Simulation summary

With DFT (PBEsol), we obtain for Hf6VAs2 (P-62m) a unit-cell volume (9 atoms) of 168.4 Å³.
Calculations on B1 CaO with MS2 yield a unit-cell volume of 111.9 Å³ and a number of atoms in the cell of 8.
Calculations on C13H18N2O4 (#9) with r2SCAN+rVV10 yield a unit-cell volume (148 atoms) of 1299 Å³ and a volume per atom of 8.780 Å³.
With PET-OMat-S (machine-learned potential), we obtain for Nb2AsP (Imm2) a unit-cell volume of 136.1 Å³, a number of formula units Z of 2 and a volume per atom of 17.01 Å³.
With hybrid DFT (HSE06), we obtain for NiY2SiO6 (#14) a unit-cell volume of 206.0 Å³, a number of atoms in the cell of 20 and a volume per atom of 10.30 Å³.
With DFT (r2SCAN), we obtain for Ga3PtCd3Ge2 (#189) a unit-cell volume of 171.7 Å³ and a number of formula units Z of 1.
With HISS+SOC, we obtain for Mo5Sc (#123) a unit-cell volume of 97.42 Å³, a number of formula units Z of 1 and a volume per atom of 16.24 Å³.
Calculations on CuCa (#221) with BEEF-vdW yield a unit-cell volume (2 atoms) of 47.03 Å³.
With PET-OMAD-S (machine-learned potential), we obtain for PbSrTe2 (#123) a unit-cell volume (Z = 1) of 139.4 Å³.
Calculations on Ru2LiNaO4 (#43) with MACE-MPA-0 (machine-learned potential) yield a unit-cell volume (64 atoms) of 643.9 Å³.
Calculations on Pb3CdSe4 (I4/mmm) with GFN1-xTB (tight binding) yield a unit-cell volume of 412.7 Å³ and a number of atoms in the cell of 16.
With TM, we obtain for Li2TiO3 (Imm2) a unit-cell volume (12 atoms) of 103.1 Å³.
Calculations on Ir3ScB2 (#191) with HSE03 yield a unit-cell volume of 76.47 Å³ and a number of atoms in the cell of 6.
With AM05, we obtain for Ni3ZnSi2 (P6/mmm) a unit-cell volume (Z = 1) of 76.55 Å³.
Calculations on AlIn7P8 (#25) with PET-MAD-S 1.6 (machine-learned potential) yield a unit-cell volume of 338.0 Å³ and a number of formula units Z of 1.
Calculations on BiNaSiS4 (#126) with DFT (r2SCAN) yield a unit-cell volume of 765.5 Å³ and a number of atoms in the cell of 28.